| crystal | space group | system | functional | remark | result |
|---|---|---|---|---|---|
| Gd5As2O10Br | C2/m | - | r2SCAN shifted to the HSE06 gap | - | n (E ∥ c, λ = 589 nm) 2.06; n_b(589 nm) 2.11; RI (589 nm, ⊥ bc plane) 2.14 |
| Cu2InAlTe4 | I-4 | - | r2SCAN and r2SCAN+rVV10 | - | ion-clamped dielectric constant 9.87; ionic dielectric constant 1.88; optical refractive index 3.14; birefringence 0.040; reflectance R (hν < E_g) 0.267; optical polarizability 40.5 Å³ per formula unit |
| pseudobrookite-type MgTi2O5 | - | H interstitial | r2SCAN with HSE06 band edges | further charges may be stable | ZPL energy for hole capture by the 0 charge state 3.85 eV; Franck-Condon shift d_FC for capture of a hole by a center of charge 0 0.82 eV; mean phonon energy E_ph for capture of a hole by the 0 charge state 83 meV; lower limit of the Huang-Rhys parameter for hole capture at q = 0 9.9; classical barrier height E_b for nonradiative h⁺ capture at q = 0 2.79 eV; luminescence peak if a centre of charge 0 captures a hole radiatively 3.03 eV |
| TiV2B6 | P6/mmm | - | r²SCAN | - | N(E_F) 0.32 per eV per atom |
| Al | P6/mmm | - | r²SCAN | - | critical tensile strain ε_c at peak stress 28 %; σ_ideal (tension ∥ c) 11.6 GPa |
| Ca4GeTe5 | I4/mmm | - | r²SCAN | - | frequency of the lowest Γ-point optical mode (negative values denote imaginary frequencies) -125.5 cm-1 |
| Ca3ZnO | Pm-3m | +2% biaxial strain in (110), no Poisson relaxation | HSE | - | DOS within ~0.2 eV of E_F 0.438 states/eV per atom; E_strained − E_unstrained 6.030 meV atom⁻¹; ⟨σ_∥⟩ (tension positive) 2.105 GPa |
| La3Mg3Ir2Pd | P-62m | - | r²SCAN | - | Re ε_r at 633 nm wavelength -2.1; imaginary part of the dielectric function at 633 nm 17 |
| Ba2Cu3P4 | Ibam | conduction electrons | HSE06 with spin–orbit coupling | - | Seebeck coefficient at 300 K and a carrier concentration of 1e+18 cm⁻³ -2 μV K⁻¹; Seebeck coefficient at 300 K and a carrier concentration of 1e+19 cm⁻³ -2 μV K⁻¹; Seebeck coefficient at 300 K and a carrier concentration of 1e+20 cm⁻³ -1 μV K⁻¹; Seebeck coefficient at 300 K and a carrier concentration of 1e+21 cm⁻³ 6 μV K⁻¹ |
| gamma-CsPbI3 | Pnma | -1% biaxial strain in the (001) plane | MACE-MPA-0 (machine-learned potential) | - | frequency of the lowest Γ-point optical mode (negative values denote imaginary frequencies) 14.86 cm-1 |
| V5Ga2C3 | R-3m | - | r2SCAN with the coupling to phonons | - | electronic heat capacity coefficient calculated with r2SCAN, after any correction for spin-orbit interaction 14.17 mJ/(mol K²) |
| SrIn2Se4 | Cccm | - | r2SCAN+rVV10 | - | ΔE_f -1.20 eV/atom |
| silver(111)/zinc fluoride (100) (rutile type) interface | - | - | r2SCAN+rVV10 with HSE06 band edges | - | electron injection barrier 0.89 eV |
| cubic ZnO2 | - | - | GGA-PBEsol | without LO-TO splitting | highest Γ-point phonon frequency 869 cm-1 |
| AgSn2As3 | Cc | - | r2SCAN with spin–orbit coupling | The undoped crystal's own electrons and holes change the coefficient by 10 μV/K or more up to 10¹⁹ per cm³ at 300 K, up to 10²⁰ at 600 K and up to 10²⁰ at 900 K, and the second set's often at heavier doping and lower temperature too. Those values, of which some even have their sign reversed, hang on the overlap, and on giving electrons and holes the same relaxation time. r2SCAN can close a real gap. HSE06 gives these bands a gap of 0.04 eV | undoped electrical conductivity over relaxation time along the third principal axis at 300 K 2.2 ×10¹⁸ per Ω m s; undoped electrical conductivity over relaxation time along the third principal axis at 600 K 4.1 ×10¹⁸ per Ω m s; undoped electrical conductivity over relaxation time along the third principal axis at 900 K 6.8 ×10¹⁸ per Ω m s |
| Sc2Rh5Sb | Pbam | - | r²SCAN | - | volume 15.6 Å3/atom |